1. CaY2F8 (Fmm2): HSE06 calculated band gap 9.50 eV
2. LiSr2Ge3 (Pnnm): HSE06 calculated band gap 0.00 eV
3. Cu3MgCo4O12 (Im-3): r²SCAN+U calculated band gap 0.00 eV
4. Th2S3-type titanium sesquioxide: HSE06 calculated band gap 1.44 eV [lab value: Ti2O3 (α, R-3c): band gap = 0.1 eV (approximate value)]
5. GaAl4P5 (I-4), +0.8% biaxial strain in the (001) plane: r2SCAN calculated band gap 1.82 eV
6. SrCa2PbTeSe3 (Pm): GW (G0W0@PBEsol) calculated band gap 2.84 eV
7. Sc2Co2Si (Immm): r2SCAN calculated band gap 0.00 eV
8. YPSe3S (P-1): HSE06 calculated band gap 2.12 eV